DFT results

When BiTeSe (C2/m) is calculated with HSE06+SOC, the smallest eigenvalue of the σ/τ tensor at zero doping and 300 K is 0.16 ×10¹⁸ per Ω m s, the smallest eigenvalue of the σ/τ tensor at zero doping and 600 K is 0.82 ×10¹⁸ per Ω m s and the smallest eigenvalue of the σ/τ tensor at zero doping and 900 K is 2.3 ×10¹⁸ per Ω m s.

When sodium aluminum dioxide (NaAlO2) (Pbca) is calculated with r²SCAN, the ΔE_f is -2.8 eV per atom. Experimentally, NaAlO2 (Pna21) has a formation enthalpy of -1133 kJ/mol, or -2.936 eV/atom (298 K).

When C26H48Cl2P2Pd (P1) is calculated with r2SCAN+rVV10, the bulk/shear modulus ratio is 2.21, the speed of sound (longitudinal) is 3.64 km s⁻¹, the shear wave velocity is 1.93 km s⁻¹, the mean acoustic wave velocity is 2.16 km s⁻¹, the θ_Debye is 316 K and the glass limit of κ_lat is 1.0 W/m·K.

We ran r2SCAN+rVV10 on non-crystalline Hf18.4Si11.2Al4.4O65.9 (remark: a learned potential made the glass) and found that its material density is 5.975 g cm⁻³, its elastic modulus is 103.064 GPa, its average cation CN is 5.145, its average bond length d_avg is 1.944 Å and its energy of formation from the elements is -3.362 eV per atom.

We ran r2SCAN+U on chromium(III) metaphosphate (CrP3O9) (P21/c) and found that its phonon contribution to the Helmholtz free energy (T = 50 K) is 102 meV atom⁻¹, its phonon contribution to the Helmholtz free energy (T = 100 K) is 101 meV atom⁻¹, its phonon contribution to the Helmholtz free energy (T = 200 K) is 95 meV atom⁻¹, its phonon contribution to the Helmholtz free energy (T = 298 K) is 83 meV atom⁻¹, its phonon contribution to the Helmholtz free energy (T = 600 K) is 18 meV atom⁻¹ and its phonon contribution to the Helmholtz free energy (T = 1000 K) is -119 meV atom⁻¹.

When Al3F11 (P21/c) is calculated with PBE0, the theoretical energy band gap is 8.2 eV.

We ran r2SCAN shifted to the HSE06 gap on hexagonal samarium(III) oxide (P-3m1) and found that its ordinary-ray index of refraction at a wavelength of 589 nm is 2.06 and its refractive index along the c axis at 589 nm is 2.02.

When Mg2Rh2Ge3 (C2/m) is calculated with r²SCAN, the K_0 is 115 GPa.

We ran PBEsol on Ba2Au2CoO2Se2 (I4/mmm) and found that its ΔE_f is -1.2 eV per atom.

We ran r²SCAN on BeScAlO4 (Pnma) and found that its ΔE_f is -3.3 eV per atom.

We ran r²SCAN on V4GeSiC2 (P-6m2) and found that its number of electrons in occupied 3p states per Si atom is 2.8, its Si 3p-band center vs. E_F (occupied states) is -3.96 eV, its number of electrons in occupied 2p states per C atom is 3.3 and its C 2p-band center vs. E_F (occupied states) is -4.72 eV.

When Ti3GaC2 MAX phase is calculated with r2SCAN+SOC (remark: The undoped crystal's own electrons and holes change the coefficient by 10 μV/K or more up to 10²¹ per cm³ at 300 K, up to 10²¹ at 600 K and up to 10²¹ at 900 K, and the second set's often at heavier doping and lower temperature too. Those values hang on the overlap, and on giving electrons and holes the same relaxation time. r2SCAN can close a real gap. HSE06 gives these bands no gap), the intrinsic carrier conc. (T = 300 K) is 7.8e+21 per cm³, the intrinsic carrier conc. (T = 600 K) is 7.8e+21 per cm³ and the intrinsic carrier conc. (T = 900 K) is 7.8e+21 per cm³.